{"formula": "VK2S3", "sg": "P-1", "xc": "r2SCAN+rVV10", "n-type DOS effective mass [m₀]": 3.5, "effective density of states in the conduction band at 300 K [cm^-3]": 1.6e+20, "ΔE to next CB [eV]": 0.34, "hole effective mass mp* [m₀]": 6.4, "valence band DOS mass [m₀]": 9.1, "effective density of states in the valence band at 300 K [cm^-3]": 6.9e+20}
{"formula": "SnBaRb2O4", "sg": "I-4", "xc": "DFT-r2SCAN", "n-type DOS effective mass [m₀]": 0.45, "effective density of states in the conduction band at 300 K [cm^-3]": 7.5e+18, "ΔE to next CB [eV]": 3.04, "hole effective mass mp* [m₀]": 6.9, "valence band DOS mass [m₀]": 15, "effective density of states in the valence band at 300 K [cm^-3]": 1.5e+21}
{"formula": "Sr6As2PN", "sg": "P21/c", "xc": "r2SCAN+rVV10", "n-type DOS effective mass [m₀]": 0.21, "effective density of states in the conduction band at 300 K [cm^-3]": 2.5e+18, "ΔE to next CB [eV]": 0.55, "hole effective mass mp* [m₀]": 2.3, "valence band DOS mass [m₀]": 4.4, "effective density of states in the valence band at 300 K [cm^-3]": 2.3e+20}
{"formula": "Ca4BiPO", "sg": "I4mm", "xc": "DFT-r2SCAN", "n-type DOS effective mass [m₀]": 0.38, "effective density of states in the conduction band at 300 K [cm^-3]": 5.9e+18, "ΔE to next CB [eV]": 0.37, "hole effective mass mp* [m₀]": 0.44, "valence band DOS mass [m₀]": 1.2, "effective density of states in the valence band at 300 K [cm^-3]": 3.3e+19}